Simulation summary

monoclinic BiCl6K2Tl (space group P2_1/c, monoclinic) by r2SCAN+rVV10 → magnetic moment 0.00 μB per atom